DFT results

We ran r2SCAN on CuAgSn (F-43m) and found that its electrons per atom (filled shells, Cu 3d) is 9.7, its band centre from the Fermi level (filled shells, Cu 3d) is -3.24 eV, its electrons per atom (filled shells, Ag 4d) is 9.8, its band centre from the Fermi level (filled shells, Ag 4d) is -4.95 eV, its electrons per atom (filled shells, Sn 5s) is 1.6 and its band centre from the Fermi level (filled shells, Sn 5s) is -7.30 eV.
We ran r2SCAN+rVV10 on monoclinic C15H20O3 (P21) and found that its electrons per atom (filled shells, C 2p) is 2.8, its band centre from the valence band top (filled shells, C 2p) is -5.47 eV, its electrons per atom (filled shells, H 1s) is 0.7, its band centre from the valence band top (filled shells, H 1s) is -5.54 eV, its electrons per atom (filled shells, O 2p) is 4.3 and its band centre from the valence band top (filled shells, O 2p) is -4.96 eV.
We ran r2SCAN+rVV10 on monoclinic InK2P2S7 (C2/m) and found that its electrons per atom (filled shells, S 3p) is 4.6 and its band centre from the valence band top (filled shells, S 3p) is -2.15 eV.
When tetragonal NH4AgBr3 (P-4m2) is calculated with r2SCAN, the electrons per atom (filled shells, Ag 4d) is 9.6, the band centre from the Fermi level (filled shells, Ag 4d) is -3.75 eV, the electrons per atom (filled shells, N 2p) is 4.2, the band centre from the Fermi level (filled shells, N 2p) is -8.90 eV, the electrons per atom (filled shells, H 1s) is 0.4 and the band centre from the Fermi level (filled shells, H 1s) is -8.90 eV.
When monoclinic CrTlAsO6 (C2) is calculated with r2SCAN, the electrons per atom (filled shells, Tl 6s) is 0.8, the band centre from the valence band top (filled shells, Tl 6s) is -6.40 eV, the electrons per atom (filled shells, Tl 6p) is 0.7, the band centre from the valence band top (filled shells, Tl 6p) is -4.63 eV, the electrons per atom (filled shells, Cr 3d) is 3.9 and the band centre from the valence band top (filled shells, Cr 3d) is -3.14 eV.
We ran r2SCAN on IrGa3 (Cmcm) and found that its electrons per atom (filled shells, Ir 5d) is 8.1, its band centre from the Fermi level (filled shells, Ir 5d) is -3.20 eV, its electrons per atom (filled shells, Ga 4s) is 1.1, its band centre from the Fermi level (filled shells, Ga 4s) is -6.50 eV, its electrons per atom (filled shells, Ga 4p) is 2.0 and its band centre from the Fermi level (filled shells, Ga 4p) is -4.30 eV.
We ran r2SCAN on Ta3W (Cmmm) and found that its electrons per atom (filled shells, Ta 5d) is 4.0, its band centre from the Fermi level (filled shells, Ta 5d) is -1.82 eV, its electrons per atom (filled shells, W 5d) is 5.0 and its band centre from the Fermi level (filled shells, W 5d) is -2.25 eV.
When Y8Ga3Te4S (R-3m) is calculated with r2SCAN+rVV10, the electrons per atom (filled shells, Te 5s) is 1.6, the band centre from the Fermi level (filled shells, Te 5s) is -12.12 eV, the electrons per atom (filled shells, Te 5p) is 4.5, the band centre from the Fermi level (filled shells, Te 5p) is -3.74 eV, the electrons per atom (filled shells, S 3p) is 4.7 and the band centre from the Fermi level (filled shells, S 3p) is -4.72 eV.
When monoclinic HfSrSi2O7 (C2) is calculated with r2SCAN, the electrons per atom (filled shells, Hf 5d) is 1.7, the band centre from the valence band top (filled shells, Hf 5d) is -3.23 eV, the electrons per atom (filled shells, Si 3p) is 0.9, the band centre from the valence band top (filled shells, Si 3p) is -4.00 eV, the electrons per atom (filled shells, O 2p) is 5.1 and the band centre from the valence band top (filled shells, O 2p) is -2.32 eV.
When hexagonal Ni6Ge2Sb (P-62m) is calculated with r2SCAN, the electrons per atom (filled shells, Sb 5s) is 1.6, the band centre from the Fermi level (filled shells, Sb 5s) is -11.13 eV, the electrons per atom (filled shells, Sb 5p) is 3.6 and the band centre from the Fermi level (filled shells, Sb 5p) is -5.29 eV.
When monoclinic SnGaInO5 (P2/m) is calculated with r2SCAN, the electrons per atom (filled shells, Ga 4p) is 0.7, the band centre from the valence band top (filled shells, Ga 4p) is -3.31 eV, the electrons per atom (filled shells, Sn 5s) is 0.7, the band centre from the valence band top (filled shells, Sn 5s) is -6.33 eV, the electrons per atom (filled shells, Sn 5p) is 0.9 and the band centre from the valence band top (filled shells, Sn 5p) is -3.61 eV.
When triclinic C7H6ClFN2S (P-1) is calculated with r2SCAN+rVV10, the electrons per atom (filled shells, C 2p) is 2.6, the band centre from the valence band top (filled shells, C 2p) is -5.50 eV, the electrons per atom (filled shells, H 1s) is 0.6, the band centre from the valence band top (filled shells, H 1s) is -7.01 eV, the electrons per atom (filled shells, N 2p) is 3.9 and the band centre from the valence band top (filled shells, N 2p) is -5.87 eV.
When Pd7P (Aea2) is calculated with r2SCAN, the electrons per atom (filled shells, Pd 4d) is 9.3, the band centre from the Fermi level (filled shells, Pd 4d) is -2.65 eV, the electrons per atom (filled shells, P 3p) is 3.2 and the band centre from the Fermi level (filled shells, P 3p) is -5.63 eV.
When BaLa(BO3)2 (R-3) is calculated with r2SCAN, the electrons per atom (filled shells, B 2p) is 1.0, the band centre from the Fermi level (filled shells, B 2p) is -4.03 eV, the electrons per atom (filled shells, O 2p) is 4.9 and the band centre from the Fermi level (filled shells, O 2p) is -2.53 eV.
We ran r2SCAN+rVV10 on rhombohedral CmBr2F (R3m) and found that its electrons per atom (filled shells, Cm 6d) is 1.2, its band centre from the valence band top (filled shells, Cm 6d) is -2.71 eV, its electrons per atom (filled shells, Cm 5f) is 7.1, its band centre from the valence band top (filled shells, Cm 5f) is -1.70 eV, its electrons per atom (filled shells, Br 4p) is 5.3 and its band centre from the valence band top (filled shells, Br 4p) is -1.31 eV.
When orthorhombic InLa2N (Cmcm) is calculated with r2SCAN, the electrons per atom (filled shells, La 5d) is 1.8, the band centre from the Fermi level (filled shells, La 5d) is -2.14 eV, the electrons per atom (filled shells, La 4f) is 0.2, the band centre from the Fermi level (filled shells, La 4f) is -2.11 eV, the electrons per atom (filled shells, In 5s) is 1.2 and the band centre from the Fermi level (filled shells, In 5s) is -5.49 eV.